First-principles data

Crystal  Symmetry  System  Method  Remark  Result
Mn8CrVTa6  No. 139  -  PET-OMat-S (machine-learned potential)  -  bulk modulus 204 GPa
AlAu3Pd  No. 12  neutral nitrogen at an interstitial site, 30-site supercell, all Δμ = 0 relative to the elemental phases  r2SCAN+SOC  -  formation energy 1.65 eV
GaZn2O2N  No. 36  -  DFT-r2SCAN  -  highest mode slope 5.1 cm-1/GPa; highest mode Gruneisen parameter 1.14; least Gruneisen parameter of modes from 50 cm-1 -0.9; bulk modulus 160 GPa
Ta4Te5Se3  Cm  -  DFT (LDA)  doubtful: it includes the strain energy of another functional's geometry  energy of mixing from TaSe2 and TaTe2 in the P-3m1 structure 8.460 meV/atom
Cu2LiNaCl4  No. 121  -  DFT-r2SCAN  -  hole mass (in the ab plane) 3.5 m_e; hole mass (along c) 24 m_e
BiInSe3  R3m  -  r2SCAN+rVV10  -  density 6.85 g/cm³; energy above competing phases 4 meV/atom; cohesive energy 3.21 eV/atom
Sc3PS2  No. 71  -  DFT-HSE06  -  calculated band gap 0.00 eV
Pt2PdTa  No. 139  -  DFT-PBEsol  -  logarithmic mean energy of the phonons that couple, with spin-orbit coupling 15.3 meV; product of λ and the phonons' mean square energy, with spin-orbit coupling 50 meV²
TaSc2Ba3O9  No. 164  neutral antisite tantalum on the scandium sublattice, 30-site supercell, all Δμ = 0 relative to the elemental phases  DFT-PBEsol  -  formation energy -3.56 eV
PdRuLaSi2  No. 119  -  DFT-r2SCAN  -  resistivity times mean free path along worst axis 20.5 ×10⁻¹⁶ Ω m²
Pr3GaTe2  C2/m  temperature: 300, mass of: Ga, mass: 200.0  Boltzmann equation in r2SCAN+rVV10, with Ga's mass set to 200  -  mean width of the phonons, as a share of their frequency, at 300 K by the Boltzmann equation in r2SCAN, with one element's mass changed 0.50 %; share of the lattice thermal conductivity that is tunnelling between modes at 300 K by the Boltzmann equation in r2SCAN, with one element's mass changed 2.00 %; share of the heat-carrying phonons' scattering that is by four-phonon collisions at 300 K by the Boltzmann equation in r2SCAN, with one element's mass changed 11.0 %; free path beyond which half of the heat is carried at 300 K by the Boltzmann equation in r2SCAN, with one element's mass changed 49.3 nm
Ca2ScIrO6  C2/m  -  DFT-r2SCAN  -  magnetisation 0.19 T; spin polarisation at Fermi level -100 %
HfTa3N6  Ia-3  -  DFT-r2SCAN  -  magnetic moment 0.00 μB per atom
ZnAuLa2SiGe  No. 187  SL with (m, n) = (1, 1)  DFT-r2SCAN  -  density 7.579 g/cm³; mean distance to the nearest neighbour 2.748 Å; lattice constant a 4.306 Å; lattice constant c 8.744 Å; mean distance from Si to its 3 nearest neighbours 2.486 Å; mean distance from Ge to its 3 nearest neighbours 2.486 Å
Ga2InTe2  No. 160  -  PET-OMat-S (machine-learned potential)  -  formation energy -0.21 eV per atom
VCoNiAl  F-43m  -  DFT-r2SCAN  -  permittivity at 633 nm (ε1) 22; permittivity at 633 nm (ε2) 25